compound; symmetry; system; theory; remark; result
HgMg₃Se₄; Pmn2₁; 300 K; r²SCAN+rVV10; -; "phonon frequency below which 50% of the heat is carried 24 cm^-1; phonon frequency below which 90% of the heat is carried 97 cm^-1"
W2S3Se; R3m; -; rVV10; -; V/N 19.2 Å³ per atom
CeSrRb₂Br₈; P2/m; -; r²SCAN+rVV10; -; "Vzz at the Rb nucleus -3.50 ×10²¹ V/m²; quadrupole asymmetry parameter for rubidium 0.46; magnitude of CQ(Rb) 11.3 MHz; highest nuclear quadrupole resonance frequency of rubidium 5.85 MHz; Vzz at the Sr nucleus -8.33 ×10²¹ V/m²; quadrupole asymmetry parameter for strontium 0.59"
amorphous Zn71Sn29 oxide; -; -; r²SCAN with HSE06's shift; a learned potential made the glass; index of refraction (n) for 633 nm light 2.090
VZr₁₅O₃₂; P1; -; r²SCAN+U; -; bulk elastic modulus 202 GPa
Li₃N(10-10) on a GaP(110) substrate; -; -; r²SCAN+rVV10; -; "ideal work of separation 1.25 J/m2; shortest interatomic distance across the interface 1.91 angstrom; interfacial dipole -1.57 eV"
Rh₃HfSc₂Si₃; Amm2; -; r2SCAN; -; "mean Bader basin volume V_Bader of Sc 10.3 Å3; mean Bader basin volume V_Bader of Hf 13.4 Å3; mean Bader basin volume V_Bader of Rh 19.2 Å3; mean Bader basin volume V_Bader of Si 16.4 Å3"
Bi₂AlNa₃; Ibam; -; r²SCAN+rVV10; -; "electron effective mass along the a axis 0.41 m₀; effective mass of electrons along the crystallographic b axis 0.52 m₀; electron effective mass me* along the c direction 0.76 m₀"
triclinic niobium trisulfide; -; electrons; HSE06+SOC; -; "thermopower at 900 K for a doping level of 1e+18 cm⁻³ -599 μV K⁻¹; thermopower at 900 K for a doping level of 1e+19 cm⁻³ -463 μV K⁻¹; thermopower at 900 K for a doping level of 1e+20 cm⁻³ -270 μV K⁻¹; thermopower at 900 K for a doping level of 1e+21 cm⁻³ -104 μV K⁻¹"
LiNa₃Sb₂Se₆; C2/m; -; HSE06; -; calculated bandgap 0.00 eV
Fr₅HI₄; I4; -; r²SCAN+rVV10; -; "ΔE_hull 72 meV/atom; mass per unit volume 4.93 g/cm³; formation energy with SOC -1.361 eV/atom"
Ag₃Sn(100)/CaCN₂(01-12) interface; -; -; r²SCAN+rVV10 with HSE06 band edges; this method failed a lab check: a barrier's change between two metals on one substrate; "n-type barrier height 2.79 eV; p-type barrier height 2.06 eV"
Al₈Zn; I4/mmm; -; r2SCAN; -; enthalpy of formation 0.02 eV/atom
OsPaPO; P4/nmm; -; r2SCAN; -; DOS at EF with SOC 0.08 per eV per atom
In₂Pt₂Ba; I4/mmm; -; r2SCAN; -; "average partial charge on barium by Bader partitioning 1.33 e; average partial charge on platinum by Bader partitioning -1.19 e; average partial charge on indium by Bader partitioning 0.53 e"
P4/nmm BiOCl(001) on P63mc InN(10-10); -; -; r²SCAN+rVV10; -; "ideal work of separation 0.357 J/m2; shortest interatomic distance across the interface 2.88 angstrom; interfacial dipole -0.531 eV"
C₁₂H₁₁AgF₃N₃O₃S₂; P-1; -; r²SCAN+rVV10; -; V/N 10.7 Å³ per atom
Bi₃CoMn₂S₆; C2/m; -; PBEsol; -; bulk elastic modulus 86 GPa
ZrSe₃(001)/Bi₂GeTe₄(0001) interface; -; -; r²SCAN+rVV10 with HSE06 band edges; -; "valence band offset Ev(film) − Ev(substrate) -0.553 eV; conduction band offset Ec(film) − Ec(substrate) 0.0502 eV"
Sn₃Ba₄O₁₀; Cmce; -; r2SCAN; -; VB1–VB2 splitting 0.00 eV
Ag₄IClBr₂; I-4; -; HISS; -; lowest zone-center optical phonon frequency (negative if imaginary) 26.33 cm^-1
SnIn₂MnBr₆; P2₁/c; -; r²SCAN+U+rVV10; -; "per-atom electron population of the occupied Mn(3d) states 5.2; occupied Mn 3d band centre relative to the VBM -3.98 eV; per-atom electron population of the occupied In(5s) states 2.0; occupied In 5s band centre relative to the VBM -2.30 eV; per-atom electron population of the occupied In(5p) states 0.8; per-atom electron population of the occupied Sn(5s) states 1.9"
monoclinic hafnium oxide; -; Sc(Hf)–Sc(Hf) center; r2SCAN; -; minimum computed energy of the pair at 4.54 Å relative to the pair at its shortest separation (total charge -2) -0.05 eV
YTaO₄(001)/GaP(110) interface; -; -; r²SCAN+rVV10 with HSE06 band edges; -; "valence band offset Ev(film) − Ev(substrate) -3.55 eV; conduction band offset Ec(film) − Ec(substrate) -0.131 eV"